Simulation summary

Formula, Space group, Functional, Result
NiAs-type CuSn, -, DFT (r2SCAN), volume of the conventional unit cell (4 atoms) 74.58 Å³
U6Co12Ge4C, "Im-3m, #229", DFT (r2SCAN), volume of the conventional unit cell 662.4 Å³; number of formula units Z 2; volume per atom 14.40 Å³
CsBa2Ir, "Cmcm, #63", optB86b-vdW, volume of the conventional unit cell (Z = 4) 765.1 Å³
Sr2NdTaO6, "P2_1/c, #14", DFT (r2SCAN), volume of the conventional unit cell (Z = 2) 295.8 Å³; volume per atom 14.79 Å³
La3Pd4Si4, "Immm, #71", DFT (r2SCAN), volume of the conventional unit cell (Z = 2) 451.4 Å³; volume per atom 20.52 Å³
BaPt3P, I4mm, DFT-PBEsol, volume of the conventional unit cell 188.4 Å³; number of formula units Z 2
Ga4B2As3Sb3, "P3m1, #156", DFT (LDA), volume of the conventional unit cell 262.9 Å³; number of atoms in the cell 12
thallium bismuth ditelluride, "R-3m, #166", DFT-PBEsol, volume of the conventional unit cell (hexagonal axes) 405.1 Å³; number of atoms in the cell 12
CoTiCu2, "Pmmm, #47", MACE-MPA-0 (machine-learned potential), volume of the conventional unit cell (Z = 1) 51.02 Å³
Ga2AlPAs2, I-4m2, PBEsol+D3(BJ), volume of the conventional unit cell 259.2 Å³; number of formula units Z 2
HfNb5C4, "C2/m, #12", DFT (r2SCAN), volume of the conventional unit cell 267.2 Å³; number of atoms in the cell 20
Ag3TeO3, R-3, DFT (r2SCAN), volume of the conventional unit cell (hexagonal axes) 1043 Å³; number of atoms in the cell 42; volume per atom 24.83 Å³
Bi3O2SBr3, "P4mm, #99", r²SCAN+rVV10, volume of the conventional unit cell 218.0 Å³; number of atoms in the cell 9
Ni2Au3Al3, "P4mm, #99", MACE-MPA-0 (machine-learned potential), volume of the conventional unit cell 120.2 Å³; number of formula units Z 1; volume per atom 15.02 Å³
Mg8PdPt2, "Immm, #71", DFT (r2SCAN), volume of the conventional unit cell (Z = 2) 400.6 Å³; volume per atom 18.21 Å³
bismuth(III) telluride, "C2/m, #12", r²SCAN+rVV10, volume of the conventional unit cell (20 atoms) 693.4 Å³; volume per atom 34.67 Å³